DFT (PBEsol) predicts that tetragonal AlSb (space group I-4m2) has a cell volume of 90.43 Å³, a number of formula units Z of 2 and a volume per atom of 22.61 Å³. vdW-DF-C09 gives 2H-WTe2 (space group P63/mmc) a cell volume of 148.9 Å³ and a number of formula units Z of 2. MACE-MPA-0 (machine-learned potential) gives monoclinic BiCd2Ag3O6 (space group C2/m) a cell volume of 399.6 Å³ and a number of atoms in the cell of 24. r2SCAN meta-GGA gives tetragonal IrTi2Si2 (space group P4/mbm) a cell volume (Z = 2) of 145.7 Å³. PET-OMAD-S (machine-learned potential) predicts that tetragonal CuLaS2 (space group P-421m) has a cell volume of 178.8 Å³, a number of formula units Z of 2 and a volume per atom of 22.35 Å³. r2SCAN+U+rVV10 predicts that monoclinic TaTiF7 (space group C2/m) has a cell volume (36 atoms) of 459.0 Å³. PET-OMAD-S (machine-learned potential) gives tetragonal TiSrO3 (space group I4/mcm) a cell volume (Z = 4) of 235.0 Å³. CHGNet 0.3.0 (machine-learned potential) gives chalcopyrite GaCuSe2 a cell volume of 360.6 Å³, a number of atoms in the cell of 16 and a volume per atom of 22.54 Å³.